MnGa3 in P42/mnm by DFT (r2SCAN) → conventional cell volume 258.7 Å³, number of atoms in the cell 16
ordered Ge0.2Si0.8C in R3m by GFN1-xTB (tight binding) → volume of the unit cell (hexagonal axes, 30 atoms) 344.4 Å³
A15 Nb3Te by DFT (LDA) → cell volume (8 atoms) 140.0 Å³
NbTaAg2Cs4Se8 in F222 by PET-MAD-S 1.6 (machine-learned potential) → unit-cell volume 2287 Å³, number of formula units Z 4, volume per atom 35.74 Å³
CdAg2O4 in I41/a by N12 → volume of the unit cell 345.9 Å³, number of atoms in the cell 28, volume per atom 12.35 Å³
NiCoHfSi2 in I-4m2 by DFT-PBE → unit cell volume 135.2 Å³, number of atoms in the cell 10, volume per atom 13.52 Å³
NiF2 in Pbcn by r²SCAN+rVV10 → cell volume V (Z = 4) 128.8 Å³
MgLi2Cl4 in Cmmm by DFT (LDA) → unit cell volume 253.1 Å³, number of atoms in the cell 14
CaSr2O3 in P-3m1 by DFT (LDA) → unit cell volume 91.49 Å³, number of atoms in the cell 6, volume per atom 15.25 Å³
W3NbS8 in Pmm2 by r²SCAN+D3(BJ) → cell volume V 218.9 Å³, number of formula units Z 1
TaCuS3 in Amm2 by DFT (LDA) → cell volume 167.6 Å³, number of formula units Z 2
RhZr6Te2 in P-62m by DFT (r2SCAN) → unit cell volume 195.5 Å³, number of formula units Z 1
orthorhombic IrSi by r²SCAN0 → unit cell volume (Z = 4) 110.0 Å³
YScSe3 in P21/m by DFT (r2SCAN) → volume of the unit cell 269.6 Å³, number of atoms in the cell 10, volume per atom 26.96 Å³
Ba2AgO2F2 in I4/mmm by DFT (r2SCAN) → volume of the unit cell (Z = 2) 251.7 Å³
Pt16ZrBi in C2/m by hybrid DFT (HSE06) → unit cell volume 569.2 Å³, number of formula units Z 2, volume per atom 15.81 Å³